Calculated properties

Boltzmann equation in r²SCAN+rVV10 gives ordered CdGe0.5Si0.5P2 [I-4] (temperature: 300) an average lattice thermal conductivity at 300 K (r2SCAN+rVV10) of 12.9 W/m-K, a worst-direction phonon thermal conductivity k_ph at 300 K (Boltzmann transport, r2SCAN) of 12.04 W/m-K, a max/min LTC anisotropy at 300 K (DFT-r2SCAN + BTE) of 1.10, an average frequency-normalised phonon linewidth at 300 K (Boltzmann transport, r2SCAN) of 0.88 % and a fractional contribution of intermode tunnelling to κ_ph at T = 300 K from the phonon Boltzmann equation in r2SCAN of 0.43 %.
Boltzmann equation in r²SCAN+rVV10 predicts that Cs2HgSnTe4 [I-42m] (temperature: 300) has an average lattice thermal conductivity at 300 K (r2SCAN+rVV10) of 0.63 W/m-K, a worst-direction phonon thermal conductivity k_ph at 300 K (Boltzmann transport, r2SCAN) of 0.50 W/m-K, a max/min LTC anisotropy at 300 K (DFT-r2SCAN + BTE) of 1.80, an average frequency-normalised phonon linewidth at 300 K (Boltzmann transport, r2SCAN) of 4.06 % and a fractional contribution of intermode tunnelling to κ_ph at T = 300 K from the phonon Boltzmann equation in r2SCAN of 10.58 %.